| compound | symmetry | system | theory | remark | result |
|---|---|---|---|---|---|
| LaZrPd2Sb2 | P-3m1 | - | PBEsol | - | lowest zone-centre optic mode frequency (negative when imaginary) 52.65 cm-1; phonon-limited in-plane resistivity ρ_ab at room temperature 96.35 micro-ohm cm; phonon resistivity ρ_ph parallel to c at room temperature 99.01 micro-ohm cm; electron-phonon coupling strength λ 0.522; mean free path l_e of conduction electrons at room temperature 2.690 nm |
| NbZn12 | I4/mmm | - | r²SCAN | - | stiffness coefficient c11 225 GPa; stiffness coefficient c12 51.8 GPa; stiffness coefficient c13 75.1 GPa; stiffness coefficient c33 167 GPa; stiffness coefficient c44 69.7 GPa; stiffness coefficient c66 50.2 GPa |
| CsCdVCl6 | C2 | - | r2SCAN+U+rVV10 | - | maximum integrated spin magnetization within an atomic sphere 1.75 μ_B |
| Ba2Sr2BiSbO | I4mm | - | r2SCAN+rVV10 | - | bulk-to-shear modulus ratio 1.55; longitudinal sound velocity 3.65 km s⁻¹; transverse wave speed c_T 2.15 km s⁻¹; Debye sound velocity v_D 2.38 km s⁻¹; Debye temperature 221 K; κ_L,min 0.43 W/(m K) |
| YbFeOSe | P63mc | - | r²SCAN | - | m_e* (DOS) 6.1 m_e; conduction-band effective DOS at room temperature 3.8e+20 cm^-3; gap to the next-higher conduction band in the same spin channel 0.00 eV; DOS effective mass m*_DOS (holes) 40 m_e; effective valence band density of states (300 K) 6.4e+21 cm^-3; spacing between the uppermost valence band and the next one of like spin 0.00 eV |
| Sn3Ge5Te8 | Cm | - | PBEsol | - | unit cell dimension a 7.461 Å; b-axis length 4.252 Å; c lattice constant 28.09 Å; crystallographic density D_x 6.504 g/cm^3; mean nearest-neighbour distance 2.900 Å; lattice angle β of the conventional cell 94.52 degrees |
| Sc5Ir6Ga | Immm | - | r²SCAN | metallic, and in good metals electrons carry most of the heat | bulk-to-shear modulus ratio 2.13; longitudinal sound velocity 4.96 km s⁻¹; transverse wave speed c_T 2.67 km s⁻¹; Debye sound velocity v_D 2.98 km s⁻¹; Debye temperature 351 K; κ_L,min 0.90 W/(m K) |
| Sr3Zn2In9 | Immm | - | r²SCAN | - | mean Sr Bader volume 20.8 Å^3; mean Zn Bader volume 21.7 Å^3; mean In Bader volume 29.5 Å^3 |
| Mg2NiGe2 | C2/m | - | r²SCAN | - | N_3d(E_F) of Ni in states/(eV·Ni atom) 0.42; N_4s(E_F) of Ge in states/(eV·Ge atom) 0.033; N_4p(E_F) of Ge in states/(eV·Ge atom) 0.40 |
| TaNiSi4 | R-3m | - | r²SCAN | - | crystallographic density D_x 6.614 g/cm^3; mean nearest-neighbour distance 2.349 Å; unit cell dimension a 3.681 Å; c lattice constant 22.59 Å; ⟨d_NN⟩ (Ta site, 8-fold coordination) 2.644 Å |
| Ca3ZnIn3Ge2 | P-62m | - | r²SCAN | - | EFG tensor eigenvalue V_zz for Ca 1.08 ×10²¹ V/m²; electric field gradient asymmetry η at the calcium nucleus 0.77; magnitude of C_Q(Ca) 1.07 MHz; highest NQR transition frequency for Ca 0.214 MHz; EFG tensor eigenvalue V_zz for Zn -0.33 ×10²¹ V/m²; electric field gradient asymmetry η at the zinc nucleus 0.00 |
| Ta2O5(111) grown on GdNbO4(010) | - | - | r2SCAN+rVV10 with HSE06 band edges | 4f levels left out | VBO (Ta2O5 − GdNbO4) 0.95 eV; CBO (Ta2O5 − GdNbO4) 0.45 eV |
| NbRh6Sn | P4/mmm | - | r²SCAN | - | electronic density of states N(E_F) with SO coupling 0.55 per eV per atom |
| MgMo2O4 | Fd-3m | start: r²SCAN | G0W0 from r2SCAN | - | QP gap E_g from r2SCAN-based G0W0 2.29 eV; G0W0/r2SCAN lowest spin-allowed direct bandgap 2.29 eV; CBM spin splitting (G0W0, r²SCAN starting point) 0.00 eV; valence band edge spin splitting (G0W0 on r2SCAN) 0.00 eV |
| ScCoPdGa | F-43m | - | r²SCAN | - | ε_2 at 0.5 eV excluding the intraband (Drude) term 16; ε_2 at 0.75 eV excluding the intraband (Drude) term 12; ε_2 at 1 eV excluding the intraband (Drude) term 38; ε_2 at 1.25 eV excluding the intraband (Drude) term 38; ε_2 at 1.5 eV excluding the intraband (Drude) term 26; ε_2 at 2 eV excluding the intraband (Drude) term 14 |
| Tb2CBrCl | P3m1 | - | r2SCAN+rVV10 | - | cell volume per atom 22.9 Å^3/atom |